Simulation summary

Crystal & Symmetry & Theory & Result \\
\hline
cubic perovskite strontium germanate & - & GAM & volume of the conventional unit cell 58.26 Å³; number of formula units Z 1 \\
BaW$_2$S$_6$ & C2/m, no. 12 & PBEsol & volume of the conventional unit cell 437.3 Å³; number of atoms in the cell 18 \\
CuCd & Pm-3m & r2SCAN & volume of the conventional unit cell (2 atoms) 31.34 Å³ \\
LaScRhSi$_2$ & I-4m2, no. 119 & r2SCAN+SOC & volume of the conventional unit cell 195.9 Å³; number of atoms in the cell 10; volume per atom 19.59 Å³ \\
tetragonal scheelite BiVO4 & I41/a & vdW-DF-cx & volume of the conventional unit cell (24 atoms) 304.1 Å³; volume per atom 12.67 Å³ \\
TiNb$_2$Ni$_2$Ru & I4/mmm, no. 139 & PBEsol & volume of the conventional unit cell (Z = 4) 336.8 Å³ \\
BaSrZrNbO$_6$ & F-43m, no. 216 & r2SCAN & volume of the conventional unit cell 560.5 Å³; number of atoms in the cell 40 \\
NbPtGe & P6$_3$mc, no. 186 & SOGGA & volume of the conventional unit cell (6 atoms) 93.93 Å³ \\
Zr$_2$Ti$_4$GeAs$_2$ & Amm2, no. 38 & PBEsol & volume of the conventional unit cell 310.0 Å³; number of atoms in the cell 18; volume per atom 17.22 Å³ \\
W$_2$CoNiSi$_2$ & P2$_1$/m, no. 11 & r2SCAN & volume of the conventional unit cell 144.5 Å³; number of atoms in the cell 12 \\
Ca$_6$Sc$_2$Cu$_5$Au$_3$ & I4mm, no. 107 & PBEsol & volume of the conventional unit cell 664.8 Å³; number of atoms in the cell 32 \\
W$_3$MoS$_4$Te$_3$Se & Pm, no. 6 & MACE-MPA-0+D3(BJ) (machine-learned potential) & volume of the conventional unit cell 244.5 Å³; number of atoms in the cell 12 \\
Ag$_3$InGa$_2$O$_6$ & C2/m, no. 12 & PBEsol & volume of the conventional unit cell (Z = 2) 305.9 Å³ \\
Cd$_3$In$_2$Se$_6$ & R3, no. 146 & r2SCAN+rVV10 & volume of the conventional unit cell (hexagonal axes) 950.4 Å³; number of atoms in the cell 33 \\
SmRh$_2$Ge$_2$ & P4/nmm, no. 129 & r2SCAN & volume of the conventional unit cell (Z = 2) 178.5 Å³ \\
Sc$_2$GaTe & Cmcm, no. 63 & r2SCAN & volume of the conventional unit cell (16 atoms) 361.6 Å³ \\
CaMgBiH & P4/nmm, no. 129 & rSCAN & volume of the conventional unit cell (8 atoms) 176.6 Å³; volume per atom 22.08 Å³ \\
Li3Hg2In3SeS7 & P1 & PBEsol & volume of the conventional unit cell 376.2 Å³; number of formula units Z 1 \\
SrZn$_2$O$_3$ & Immm, no. 71 & HSE06 & volume of the conventional unit cell 148.3 Å³; number of atoms in the cell 12 \\
Pb$_2$AlNbO$_6$ & Fm-3m, no. 225 & PBEsol & volume of the conventional unit cell (40 atoms) 478.5 Å³ \\
Tb$_4$CuS$_3$ & Cmmm, no. 65 & r2SCAN & volume of the conventional unit cell (16 atoms) 348.3 Å³ \\
NbRhPb & F-43m, no. 216 & PET-OMAD-S (machine-learned potential) & volume of the conventional unit cell (Z = 4) 239.8 Å³ \\
Li$_3$Nb$_2$VCo$_3$Al$_3$ & Imm2, no. 44 & PBEsol & volume of the conventional unit cell (24 atoms) 298.3 Å³; volume per atom 12.43 Å³ \\
Pd$_7$Bi$_2$ & P4$_2$/mnm, no. 136 & r2SCAN & volume of the conventional unit cell 305.6 Å³; number of formula units Z 2; volume per atom 16.98 Å³ \\
KYS2 & R-3m & r2SCAN & volume of the conventional unit cell (hexagonal axes, 12 atoms) 310.6 Å³ \\
Ni$_9$Ga$_3$BC$_2$ & P-3m1, no. 164 & r2SCAN & volume of the conventional unit cell (Z = 1) 159.2 Å³; volume per atom 10.62 Å³ \\
Mg$_2$LiInSe$_4$ & Cm, no. 8 & WC & volume of the conventional unit cell 422.7 Å³; number of formula units Z 2 \\
Sr2Pt3Zn4Sn & P-4m2 & r2SCAN & volume of the conventional unit cell (10 atoms) 202.7 Å³; volume per atom 20.27 Å³ \\
PbGe3SeSTe2 & No. 6 & PET-OMat-S (machine-learned potential) & volume of the conventional unit cell (8 atoms) 220.3 Å³; volume per atom 27.54 Å³ \\
In$_6$N$_5$P & P3m1, no. 156 & PET-OMAD-S (machine-learned potential) & volume of the conventional unit cell 202.8 Å³; number of atoms in the cell 12 \\
LiVO$_2$F$_2$ & P2$_1$/c, no. 14 & r2SCAN & volume of the conventional unit cell (24 atoms) 247.4 Å³ \\
Rh$_3$Pt & I4/mmm, no. 139 & PET-OMat-S (machine-learned potential) & volume of the conventional unit cell (16 atoms) 230.5 Å³ \\